Computed values

Compound & Space group & Functional & Remark & Result \\
\hline
H2BAsO5 & P1 & r2SCAN+rVV10 & - & conventional cell volume 94.14 Å³; number of formula units Z 1; volume per atom 10.46 Å³ \\
Cu3Al & Pmmn & DFT-r2SCAN & - & cell volume 96.32 Å³; number of atoms in the cell 8 \\
platinum monogermanide (PtGe) & R-3m & AM05 & - & volume of the unit cell (hexagonal axes, 12 atoms) 207.6 Å³ \\
magnesium metagermanate ilmenite & - & MACE-MPA-0 (machine-learned potential) & - & unit cell volume (hexagonal axes) 302.5 Å³; number of formula units Z 6 \\
TaAg6Al5 & Cmmm & MACE-MPA-0 (machine-learned potential) & - & unit cell volume (Z = 2) 410.3 Å³ \\
fcc caesium & - & B3LYP & - & unit-cell volume (4 atoms) 497.9 Å³ \\
RuV3O8 & Cmmm & DFT-PBEsol & - & unit cell volume (Z = 2) 232.6 Å³; volume per atom 9.692 Å³ \\
LiAgSc2Se2S2 & R-3m & DFT-HSE06 & - & volume of the conventional unit cell (hexagonal axes, Z = 3) 479.3 Å³ \\
K2LiBP2 & Immm & r2SCAN+rVV10 & - & volume of the conventional unit cell 303.8 Å³; number of formula units Z 2 \\
W3Ta3Al2 & Pmm2 & DFT-HSE06 & - & unit-cell volume (8 atoms) 129.9 Å³ \\
Pt5Sn & C2/m & AM05 & - & unit cell volume 187.4 Å³; number of atoms in the cell 12 \\
Rh2Si & Pnma & revPBE+D3 & - & volume of the unit cell (Z = 4) 153.0 Å³; volume per atom 12.75 Å³ \\
silver tantalate (AgTaO3) & R-3c & DFT (LDA) & - & unit-cell volume (hexagonal axes) 348.4 Å³; number of atoms in the cell 30 \\
TiCrC & R3m & DFT-PBEsol & - & unit-cell volume (hexagonal axes) 99.43 Å³; number of formula units Z 3 \\
Zr6PtZn & Pm-3 & DFT (LDA) & - & unit cell volume (Z = 1) 153.8 Å³ \\
delafossite ScCuO2 & R-3m & DFT-r2SCAN & - & volume of the unit cell (hexagonal axes) 153.9 Å³; number of atoms in the cell 12; volume per atom 12.82 Å³ \\
La2LiCuSi2 & P-6m2 & vdW-DF3-opt2 & - & volume of the conventional unit cell (Z = 1) 130.6 Å³; volume per atom 21.76 Å³ \\
SrLi2SiTe4 & I-42m & DFT-r2SCAN & - & unit cell volume (16 atoms) 483.9 Å³; volume per atom 30.25 Å³ \\
Ni2CuIn2 & P3m1 & DFT-PBEsol & - & cell volume V (Z = 1) 78.08 Å³ \\
Ag2Se & I4/mmm & SevenNet-0 (machine-learned potential) & doubtful & unit cell volume (Z = 2) 134.7 Å³ \\
NaSb & Fm-3m & PET-OMat-S (machine-learned potential) & - & unit cell volume 248.2 Å³; number of formula units Z 4 \\
La2RhSn8 & P4/mmm & DFT-r2SCAN & - & cell volume V (11 atoms) 283.8 Å³ \\
FeSi-type osmium monosilicide & - & r2SCAN+rVV10 & - & volume of the unit cell 107.0 Å³; number of atoms in the cell 8; volume per atom 13.38 Å³ \\
Cs2LiCu3F12 & R-3m & DFT-r2SCAN & - & unit cell volume (hexagonal axes, 54 atoms) 778.1 Å³ \\
hafnium zirconate (HfZrO4) & P2_1/m & CHGNet 0.3.0 (machine-learned potential) & - & conventional cell volume (12 atoms) 138.1 Å³ \\
HgZnTe2 & P2 & DFT-PBEsol & - & cell volume V 331.0 Å³; number of formula units Z 3 \\
Na2CdI4 & I-42m & B3LYP+SOC & - & unit cell volume (Z = 2) 725.2 Å³; volume per atom 51.80 Å³ \\
GeSn2S5Se & P3m1 & DFT (LDA) & - & cell volume (Z = 1) 191.7 Å³ \\
cadmium selenogallate (CdGa2Se4) & P-42m & DFT-HSE06 & - & unit cell volume (Z = 1) 183.9 Å³ \\
SrLaGa3O7 & Cmm2 & DFT-r2SCAN & - & conventional cell volume 691.7 Å³; number of atoms in the cell 48 \\
Sr2Ag2AsPO8 & Amm2 & DFT-r2SCAN & - & unit cell volume (28 atoms) 409.6 Å³; volume per atom 14.63 Å³ \\
α-TiAu & - & DFT (LDA) & - & volume of the conventional unit cell (4 atoms) 64.37 Å³; volume per atom 16.09 Å³ \\